Calculated properties

We ran r2SCAN on SnPd3Mg [C2/c] and found that its DOS at the Fermi level (SOC included) is 0.32 per eV per atom. We ran r2SCAN+rVV10 on NbFeTe2 [P2_1/c] and found that its DOS at the Fermi level (SOC included) is 0.28 per eV per atom. We ran r2SCAN on Mn3Nb2Hf [P4/mmm] and found that its DOS at the Fermi level (SOC included) is 0.63 per eV per atom and its cohesive energy including spin-orbit coupling is 4.73 eV per atom. We ran r2SCAN on CoNi9Pt2 [P4/mmm] and found that its DOS at the Fermi level (SOC included) is 1.18 per eV per atom and its cohesive energy including spin-orbit coupling is 4.72 eV per atom. We ran r2SCAN on AuRhLa2C [P4/mmm] and found that its DOS at the Fermi level (SOC included) is 0.41 per eV per atom. When SnIn2AgBa [Imm2] is calculated with r2SCAN, the DOS at the Fermi level (SOC included) is 0.28 per eV per atom. When Ti4Sb3 [I-43d] is calculated with r2SCAN, the DOS at the Fermi level (SOC included) is 0.91 per eV per atom. When Al9Pt2La [I4_1/amd] is calculated with r2SCAN, the DOS at the Fermi level (SOC included) is 0.27 per eV per atom and the cohesive energy including spin-orbit coupling is 4.48 eV per atom. We ran r2SCAN on Co2Ir6Ga [P42/mnm] and found that its DOS at the Fermi level (SOC included) is 0.77 per eV per atom. We ran r2SCAN on In5Ir6B2 [P-62m] and found that its DOS at the Fermi level (SOC included) is 0.58 per eV per atom. We ran r2SCAN+rVV10 on IrPt5Se12 [C2/m] and found that its DOS at the Fermi level (SOC included) is 0.23 per eV per atom. When W7Ta [P4/mmm] is calculated with r2SCAN, the DOS at the Fermi level (SOC included) is 0.31 per eV per atom and the cohesive energy including spin-orbit coupling is 7.65 eV per atom. When AuPtLa4 [P2_1/m] is calculated with r2SCAN, the DOS at the Fermi level (SOC included) is 0.96 per eV per atom. When GaAuSc2 [P4/mmm] is calculated with r2SCAN, the DOS at the Fermi level (SOC included) is 0.66 per eV per atom. We ran r2SCAN on PtPdGe [F-43m] and found that its DOS at the Fermi level (SOC included) is 0.48 per eV per atom. When ZnAgHf2 [P4mm] is calculated with r2SCAN, the DOS at the Fermi level (SOC included) is 0.31 per eV per atom. When Pt3Ba8Si43 [R32] is calculated with r2SCAN, the DOS at the Fermi level (SOC included) is 0.23 per eV per atom. We ran r2SCAN on FeTh2B10 [Pbam] and found that its DOS at the Fermi level (SOC included) is 0.22 per eV per atom. When Nb3CSb [Cmcm] is calculated with r2SCAN, the DOS at the Fermi level (SOC included) is 0.50 per eV per atom. When WNb2Se2S4 [Cm] is calculated with r2SCAN+rVV10, the DOS at the Fermi level (SOC included) is 0.59 per eV per atom. We ran r2SCAN+rVV10 on Fr2TlCuBr6 [Fm-3m] and found that its DOS at the Fermi level (SOC included) is 0.28 per eV per atom. When PtTa4Zr9 [P6_3/mmc] is calculated with r2SCAN, the DOS at the Fermi level (SOC included) is 1.13 per eV per atom and the cohesive energy including spin-orbit coupling is 6.27 eV per atom. When Sn4Co4La3 [I-43m] is calculated with r2SCAN, the DOS at the Fermi level (SOC included) is 0.43 per eV per atom. We ran r2SCAN+rVV10 on Cd2Sr5Sb5F [Cmcm] and found that its DOS at the Fermi level (SOC included) is 0.08 per eV per atom. We ran r2SCAN on Au6Pd5Zr [Cmmm] and found that its DOS at the Fermi level (SOC included) is 0.41 per eV per atom. We ran r2SCAN on AlZn5Au5 [P-1] and found that its DOS at the Fermi level (SOC included) is 0.24 per eV per atom. We ran r2SCAN on Ir7Al [Fm-3m] and found that its DOS at the Fermi level (SOC included) is 0.70 per eV per atom and its cohesive energy including spin-orbit coupling is 6.29 eV per atom. When PtPd2Rh [P6_3/mmc] is calculated with r2SCAN, the DOS at the Fermi level (SOC included) is 1.33 per eV per atom. We ran r2SCAN on ZnHf3N [Cmcm] and found that its DOS at the Fermi level (SOC included) is 0.61 per eV per atom and its cohesive energy including spin-orbit coupling is 5.85 eV per atom. When Ag4TeS4 [I4/m] is calculated with r2SCAN, the DOS at the Fermi level (SOC included) is 0.55 per eV per atom. We ran r2SCAN on Zn2AuHf2 [P4/mbm] and found that its DOS at the Fermi level (SOC included) is 0.46 per eV per atom. We ran r2SCAN on Ir3Rh12Fe [P4/mmm] and found that its DOS at the Fermi level (SOC included) is 1.04 per eV per atom and its cohesive energy including spin-orbit coupling is 5.47 eV per atom.